Calculated properties

Formula; Space group; System; Theory; Remark; Result
LuCuO₂; P6₃/mmc; (101̄0) in-plane biaxial strain of -1.5%; GGA-PBEsol; -; "lowest optical phonon at the zone centre (negative if imaginary) 20.52 cm⁻¹; mean electronic relative permittivity 5.299; long-wavelength refractive index (mean over directions) 2.302"
Al₂B₃N₅; I4̄m2; (100) in-plane biaxial strain of -1%; GGA-PBEsol; -; lowest optical phonon at the zone centre (negative if imaginary) 204.2 cm⁻¹
CaPd₂SiP; I4mm; +1% uniaxial deformation along [100]; HSE; -; calculated band gap 0.0 eV
PdGaF₇; C2/c; -; r²SCAN+rVV10; -; "shear modulus 21 GPa; Young's modulus 53 GPa"
La3SnSb; Cmmm; -; r²SCAN+rVV10; -; "elastic constant (C11) 86.7 GPa; elastic constant (C12) 31.0 GPa; elastic constant (C13) 40.4 GPa; elastic constant (C22) 101 GPa; elastic constant (C23) 33.4 GPa; elastic constant (C33) 86.5 GPa"
stannite CuZn2InS4; I-42m; +0.8% uniaxial strain along [110]; PET-MAD-S 1.6 (machine-learned potential); -; lowest optical phonon at the zone centre (negative if imaginary) 78.23 cm⁻¹
Ag₃MoO₃F₃; R3; -; r²SCAN; -; "powder d 6.19 pm/V; largest d with pump and harmonic polarised alike 8.41 pm/V; Miller ratio 0.160 pm/V"
AgBi4Te2; R3m; -; r²SCAN+rVV10; -; net moment 0.0 μB per atom
KNp₆O₁₈; P1; -; r²SCAN+U; -; "other spins edge below the valence band top 0.65 eV; other spins edge above the conduction band bottom 0.12 eV"
AlB2P2As; I-4m2; -1% biaxial strain in the (001) plane; r²SCAN-L; -; volume 15 Å³ per atom
LaTeCl; Pnma; -; HSE06+D3; -; net moment 0.0 μB per atom
chalcopyrite ZnSnSb₂; -; (110) in-plane biaxial strain of +1.5%; GAM; -; lowest optical phonon at the zone centre (negative if imaginary) 49.65 cm⁻¹
CaMg2WO6; R3; -; HSE; -; "calculated least direct gap 4.95 eV; calculated band gap with spin-orbit coupling 4.77 eV; calculated least direct gap with spin-orbit coupling 4.81 eV"
Ho₂Sn₂O₇; Fd3̄m; -; r²SCAN; -; energy of formation -2.9 eV per atom
CoFeS3; Cmc21; -; HSE; -; calculated least direct gap 0.07 eV
C₈H₁₄CaN₄O₈S₂; P1̄; -; HSE; -; "calculated least direct gap 4.17 eV; calculated band gap with spin-orbit coupling 4.12 eV"
La₅Gd₃O₁₂(001) slab; P1; LaO₂-terminated, with O and 2 La beneath, from the bulk band edges; HSE; -; surface ionization energy 4.9 eV
Sr₂Ni₃; Cmce; -; r²SCAN; -; "permittivity at 633 nm (ε1) -0.23; permittivity at 633 nm (ε2) 19"
BaCu₆Si₂(010) slab; Cmcm; -; r²SCAN; -; surface energy 1.1 J/m²
Eu(HF₂)₂; Fddd; -; r²SCAN; -; energy of formation -2.7 eV per atom
LiCa₃Ga₃; C2/m; -; r²SCAN; -; energy of formation -0.4 eV per atom
Al₃GaSnSb₂Te; Cm; -; GGA-PBEsol; -; energy of formation -0.1 eV per atom
RbYO2; R-3m; interstitial O, in the growth that favours it most; r²SCAN with HSE06 band edges; further charges may be stable; formation energy with Fermi level in mid gap 2.16 eV
RbPbMn₂I₈; P3̄; -; r²SCAN+U+rVV10; -; volume 42 Å³ per atom